DFT results

Formula  Space group  System  Theory  Remark  Defect formation energy at mid-gap [eV]
Al2 Ga1 Sb3  Cc  Ga vacancy defect, under the most favorable growth conditions for the defect  r2SCAN+rVV10 with HSE06 band edges  further charges may be stable  1.80
Na1 O8 Ta3  Ibam  Mg at the Na position, under the most favorable growth conditions for the defect  r2SCAN with HSE06 band edges  -  -0.46
Ga2 S2 Te1  Cc  Si at the Ga position, Wyckoff 4a (0, 0.07, 0), at the chemical potential limit that most favors the defect  r2SCAN+rVV10 with HSE06 band edges  further charges may be stable  0.80
α-Si3N4  P31c  interstitial Mg, in the growth that favours it most  r2SCAN with HSE06 band edges  further charges may be stable  2.42
Ag1 In5 S8  F-43m  Sn at the In position, 16e (0.63, 0.63, 0.63), under optimal growth conditions for forming this defect  r2SCAN with HSE06 band edges  -  -0.52
BaZn2O3  Immm  N on O's site, site 4j at 0.5 0 0.21, in the growth that favours it most  r2SCAN with HSE06 band edges  further charges may be stable  2.21
Cd1 Mg3 Te4  P-4m2  Te interstitial, under the most favorable growth conditions for the defect  r2SCAN+rVV10 with HSE06 band edges  -  1.39
Ru1 S1 Sb1  P21/c  Se at the S position, under the most favorable growth conditions for the defect  r2SCAN with HSE06 band edges  -  0.12
Cd1 Cs1 H5 Rb2  I4/mcm  Rb interstitial, equilibrated with the crystal's decomposition phases  r2SCAN with HSE06 band edges  -  1.43
Cd1 S1  P63mc  Cd vacancy defect, 2b site (1/3, 2/3, 0.83), under the growth conditions most favorable for the defect  r2SCAN+rVV10 with HSE06 band edges  further charges may be stable  2.19
Ge1 O4 Ti1  Cmmm  N at the O position, 4h site at (0.2, 0, 0.5), under the most favorable growth conditions for the defect  r2SCAN with HSE06 band edges  -  3.05
Cu2 S2 Si1 Te2 Zn1  C2  Si vacancy defect, under the most favorable growth conditions for the defect  r2SCAN with HSE06 band edges  -  2.32
Cd5 S4 Te1  I-4m2  Te vacancy defect, under the most favorable growth conditions for the defect  r2SCAN+rVV10 with HSE06 band edges  -  1.13
CdGa4As4S  R3m  As vacancy, site 3a at 0 0 0.05, in the growth that favours it most  r2SCAN with HSE06 band edges  further charges may be stable  2.20
tetradymite-type Bi2Te2Se  R-3m  Se vacancy defect, under the most favorable growth conditions for the defect  r2SCAN+rVV10 with HSE06 band edges  further charges may be stable  1.04
Ga1 P1 S3 Se1  P1  Fe at the Ga position, under the most favorable growth conditions for the defect  r2SCAN with HSE06 band edges  further charges may be stable  0.28